Calculated properties

DFT-PBEsol gives Ca substituting for Sr (Ca_Sr) in rhombohedral Ba3SrPt [#166] (1 in 7) an a-axis lattice constant of 8.770 Å, a unit cell dimension c of 10.72 Å, an avg. dopant–NN distance (12 neighbors) of 4.346 Å and a ΔV/V (per-atom volumes) of -0.304 %.
r2SCAN+rVV10 gives monoclinic C13H6O4S5 [#8] an electron effective mass of 4.60 m₀.
r2SCAN+rVV10 gives AlGeOx glass (Al:Ge = 59:41) (remark: a learned potential made the glass; this method failed its lab check; its conductivities tend to be low) an Allen-Feldman thermal conductivity at 600 K of 1.16 W/m·K.
DFT-r2SCAN predicts that cubic V4Al41 [#216] has a bare conduction-electron plasma energy Ep of 2.30 eV, a lowest plasmon energy of 16.33 eV, a Q_LSP (−ε′/ε″) at 633 nm of 0.25, an absorptance averaged over the solar spectrum in the opaque limit of 28 %, a light transmittance τv of a 10 nm layer of 9 % and an average interband ε₂ between 800 and 2500 nm of 81.
r2SCAN+rVV10 with HSE06 band edges predicts that interstitial I in RbMgAsI6 [P312] has a ZPL for capture of a valence-band hole (initial charge state -1) of 1.68 eV, an E_rel (h⁺ capture at q = -1) of 0.67 eV, a peak emission energy Eem for hole capture at charge -1 (if radiative) of 1.00 eV and an emission bandwidth at 300 K for hole capture by a center of charge -1 of 0.44 eV.
DFT-PBEsol gives Ga4NPAs2 [P3m1] (at 2 GPa) a volume of 18.7 A^3/atom.
r2SCAN+rVV10 gives monoclinic Nb2NiSe4S2 [#12] a reflectivity at 450 nm of 35 %, a reflectivity at 550 nm of 37 %, a reflectivity at 633 nm of 38 % and a reflectivity at 650 nm of 38 %.
r2SCAN+rVV10 predicts that C10H2N4O8Pb3 [C2/c] has a formation energy of -0.67 eV per atom.
DFT-r2SCAN predicts that TiRh3 [Pm-3m] has an ε″ (interband, 0.5 eV) of 30, an ε″ (interband, 0.75 eV) of 34, an ε″ (interband, 1 eV) of 55, an ε″ (interband, 1.25 eV) of 45, an ε″ (interband, 1.5 eV) of 44 and an ε″ (interband, 2 eV) of 42.
LDA (VWN) gives cubic Cs2KCrF6 [#225] a magnetic moment per atom of 0.30 μB per atom.
r2SCAN+rVV10 gives Pd(111) on Ta2C(0001) (remark: this method failed its lab check) an ideal work of separation of 5.61 J/m^2, a metal–substrate work of adhesion Wa (not exceeding 2σ_metal) of 3.78 J/m^2 and a wetting angle of 0 °.
r2SCAN+U+rVV10 shifted to the HSE06 gap gives KCaCrCl6 [P-31c] a refractive index for 589 nm light polarised normal to the c axis of 1.74 and a nc(589 nm) of 1.72.